First-principles data

Crystal & Symmetry & Theory & Result \\
\hline
C15 ZrMo2 & Fd-3m & WC & unit cell volume (Z = 8) 429.0 Å³ \\
WNb4C5 & I4/m, No. 87 & r²SCAN & cell volume 221.0 Å³; number of atoms in the cell 20 \\
HfBaN2 & R3m, No. 160 & PBEsol & unit cell volume (hexagonal axes) 232.4 Å³; number of atoms in the cell 12 \\
GaTi2N & R-3m, No. 166 & r²SCAN & volume of the unit cell (hexagonal axes, Z = 3) 155.0 Å³ \\
P2MnFeO6 & R3m, No. 160 & PET-OMat-S (machine-learned potential) & cell volume (hexagonal axes) 505.4 Å³; number of atoms in the cell 30 \\
Nb5Ta2 & I4/mmm, No. 139 & SevenNet-0 (machine-learned potential) & cell volume V 255.8 Å³; number of formula units Z 2 \\
KAu (potassium auride) & Pm-3m, No. 221 & PBE & cell volume V (2 atoms) 64.78 Å³ \\
FeBiCsI7 & R3m, No. 160 & PBE & unit-cell volume (hexagonal axes, 30 atoms) 1499 Å³; volume per atom 49.98 Å³ \\
VSr2N3 & Cmce, No. 64 & r²SCAN & unit cell volume 771.8 Å³; number of formula units Z 8 \\
Zr2Rh4AlPb & R-3m & PET-OMAD-S (machine-learned potential) & unit cell volume (hexagonal axes) 394.9 Å³; number of atoms in the cell 24 \\
Al4Ga3NiCa2 & P-4m2, No. 115 & r2SCAN+rVV10 & conventional cell volume 187.2 Å³; number of atoms in the cell 10; volume per atom 18.72 Å³ \\
TaDyPb2O6 & R3, No. 146 & PBEsol & conventional cell volume (hexagonal axes) 433.5 Å³; number of formula units Z 3; volume per atom 14.45 Å³ \\